Within DFT-r2SCAN, Ce₂LaLi₃S₆ (C2/m, No. 12) is found to have an other spins edge below the valence band top of 1.92 eV and an other spins edge above the conduction band bottom of 0.13 eV.
ZrRhCa₂O₆ (P2₁/c, No. 14) was studied in DFT-r2SCAN, where its other spins edge below the valence band top equals 0.24 eV and its other spins edge above the conduction band bottom equals 1.70 eV.
Sr2US4 (Pbam) was studied in r2SCAN+rVV10, where its other spins edge below the valence band top equals 1.57 eV and its other spins edge above the conduction band bottom equals 0.91 eV.
Ni₂Fe₃NbP₆O₂₄ (R3, No. 146) was studied in r2SCAN+U, where its other spins edge below the valence band top equals 0.01 eV and its other spins edge above the conduction band bottom equals 0.20 eV.
Within DFT-r2SCAN, Lu₅Gd₃O₁₂ (P1, No. 1) is found to have an other spins edge below the valence band top of 0.07 eV and an other spins edge above the conduction band bottom of 0.02 eV.
Within r2SCAN+U, Ti₆BaO₁₂ (P-1, No. 2) is found to have an other spins edge below the valence band top of 2.79 eV and an other spins edge above the conduction band bottom of 0.09 eV.
Within r2SCAN+rVV10, La3AlTiSe7 (P63) is found to have an other spins edge below the valence band top of 1.36 eV and an other spins edge above the conduction band bottom of 0.36 eV.